r2SCAN+rVV10 predicts that rhombohedral ZnGa₂As₂ (R3m, rhombohedral) has a crystallographic density Dx of 5.44 g/cm^3, an energy relative to competing phases of 67 meV per atom, a cohesive energy (E_coh) of 3.06 eV per atom and a total density of states (TDOS) at EF of 0.12 per eV per atom. r2SCAN meta-GGA gives tetragonal ordered In₀.₅Al₀.₅P (P4̄m2, tetragonal) (remark: signs depend on the cell's orientation) a second-order NLO tensor element d31 of -31.8 pm/V. HSE06 + SOC predicts that electrons as charge carriers in skippenite (Bi₂TeSe₂) (R3̄m, rhombohedral) has a thermopower S with 1e+18 carriers/cm³ at 300 K of -217 uV/K, a thermopower S with 1e+19 carriers/cm³ at 300 K of -86 uV/K and a thermopower S with 1e+20 carriers/cm³ at 300 K of -37 uV/K. r2SCAN meta-GGA gives orthorhombic ZrTi₂N₄ (Cmcm, orthorhombic) a DOS(EF) of 0.061 per eV per atom. r2SCAN meta-GGA gives orthorhombic LaAu (Pnma, orthorhombic) a hyperbolic bandwidth of 0.00 eV and an absorptive part ε2 of the interband dielectric function averaged from 800 to 2500 nm of 43. r2SCAN+U predicts that rhombohedral Y₂MnSnO₆ (R3, rhombohedral) has an electron effective mass for density of states calculations of 0.45 m_0, an effective DOS Nc (T = 300 K) of 7.6e+18 cm^-3, a spacing of the two lowest conduction bands in the spin channel of the CBM of 1.46 eV, a hole eff. mass of 3.1 m_0, a hole DOS mass mdh of 4.6 m_0 and a NV (300 K) of 2.5e+20 cm^-3. r2SCAN meta-GGA gives Pd5SnBi (P4/mmm) an average QTAIM charge of Pd of -0.27 e, an average QTAIM charge of Sn of 0.86 e and an average QTAIM charge of Bi of 0.50 e. r2SCAN meta-GGA predicts that tetragonal Y₄ZnSe₃ (I4/mmm, tetragonal) has an absorptive part ε2 of the interband dielectric function averaged from 800 to 2500 nm of 21. r2SCAN meta-GGA gives CaMgTe2 (R-3m) a cell volume per atom of 29.3 Å^3/atom. r2SCAN meta-GGA predicts that cubic AgCo₂S₄ (Fd3̄m, cubic) has a bulk modulus B0 of 111 GPa. r2SCAN+rVV10 gives triclinic C₁₂H₁₁CdCl₂N₅O₃ (P1̄, triclinic) a stiffness coefficient c11 of 25.7 GPa, a stiffness coefficient c12 of 10.0 GPa, a stiffness coefficient c13 of 14.8 GPa, a stiffness coefficient c22 of 32.2 GPa, a stiffness coefficient c23 of 10.3 GPa and a stiffness coefficient c33 of 37.5 GPa. HSE06 hybrid DFT gives Sc substituting for Mg in orthorhombic strontium magnesium fluoride (Cmc2₁, orthorhombic) a (0/+) thermodynamic transition level above the valence band edge of 8.17 eV, a (0/+) thermodynamic transition level below the conduction band edge of 0.96 eV, a (-/0) thermodynamic transition level above the valence band edge of 8.70 eV and a (-/0) thermodynamic transition level below the conduction band edge of 0.43 eV. r2SCAN meta-GGA gives monoclinic CaLa₂Au₈ (C2/m, monoclinic) an ωp of 3.40 eV, a Fermi velocity vF (rms) of 6.18 ×10⁵ m/s, a bulk resistivity × electron mean free path of 28.0 ×10⁻¹⁶ Ω m², a minimum unscreened plasma frequency of 2.88 eV, a maximum Drude plasma frequency of 4.24 eV and a product of bulk resistivity and mean free path (ρ0λ) along the optimal axis of 19.1 ×10⁻¹⁶ Ω m². r2SCAN meta-GGA predicts that monoclinic PbGdAgS₃ (C2/m, monoclinic) has a formation enthalpy of -1.22 eV per atom. r2SCAN meta-GGA gives rhombohedral Ba₂RuIrO₆ (R3̄m, rhombohedral) a number of 5p electrons per barium atom in filled states of 5.9, a centroid of the occupied Ba 5p PDOS (E_VBM = 0) of -12.28 eV, a number of 4d electrons per ruthenium atom in filled states of 5.8, a centroid of the occupied Ru 4d PDOS (E_VBM = 0) of -4.34 eV, a number of 5d electrons per iridium atom in filled states of 6.8 and a centroid of the occupied Ir 5d PDOS (E_VBM = 0) of -3.53 eV. r2SCAN meta-GGA predicts that orthorhombic LaCuAsP (Imm2, orthorhombic) has a La 5d partial density of states at the Fermi level per eV per La atom of 0.26, a La 4f partial density of states at the Fermi level per eV per La atom of 0.066, a Cu 3d partial density of states at the Fermi level per eV per Cu atom of 0.071, an As 4s partial density of states at the Fermi level per eV per As atom of 0.009, an As 4p partial density of states at the Fermi level per eV per As atom of 0.19 and a P 3p partial density of states at the Fermi level per eV per P atom of 0.15. r2SCAN+rVV10 with HSE06 band edges predicts that Fe substituting for Ga in orthorhombic Sr₂GaAlSe₅ (Cmc2₁, orthorhombic) (at the allowed chemical potentials that minimize its formation energy) has a formation energy (charge +2, Fermi level at VBM) of 0.83 eV, a formation energy (charge +1, Fermi level at VBM) of 0.39 eV, a formation energy (charge 0, Fermi level at VBM) of 0.36 eV, a formation energy (charge -1, Fermi level at VBM) of 1.80 eV and a formation energy (charge -2, Fermi level at VBM) of 4.48 eV. r2SCAN+rVV10 predicts that monoclinic C₁₇H₁₆N₄ (Pc, monoclinic) has a band-gap shift per unit pressure of 28.0 meV/GPa, a calculated slope of Eg versus the natural logarithm of volume of -0.33 eV, a calculated volume deformation potential of the minimum direct band gap of -0.36 eV and a bulk modulus B of 11.7 GPa. r2SCAN+rVV10 with HSE06 band edges gives Si on Al's site in LiAl(NH2)4 (P21/c) (in equilibrium with the phases into which the crystal would decompose) (remark: further charges may be stable) a formation energy (charge +1, Fermi level at VBM) of -2.36 eV and a formation energy (charge -1, Fermi level at VBM) of 7.53 eV. r2SCAN meta-GGA gives monoclinic Sc₂CoGaGe (C2/m, monoclinic) (-3% [100] uniaxial strain) a calculated Eg of 0.00 eV. r2SCAN meta-GGA predicts that tetragonal MnCoZn (I4mm, tetragonal) has a magnetic moment of 1.59 μB/atom. RS-DDH gives a neutral Ge interstitial in monoclinic Fr₂GeAs₂ (C2/c, monoclinic) (30-atom supercell) a calculated largest Eg near the Fermi energy of 1.228 eV and a calculated gap between the highest occupied and lowest unoccupied levels of 1.228 eV. PBEsol+DMFT predicts that rhombohedral Ta₂Co₃Cu (R3̄m, rhombohedral) has a largest paramagnetic-state d-shell local moment at long times of 0.230 Bohr magnetons, a highest instantaneous on-site magnetic moment of the d electrons of 1.487 Bohr magnetons and an effective mass enhancement of 1.315. r2SCAN+rVV10 predicts that HfW₂(100) deposited on Cu(100) has a work of separation W_sep of 4.03 J m⁻², a minimum interfacial distance of 2.45 Å and a contact potential difference Φ(HfW₂) − Φ(Cu) of -0.402 eV.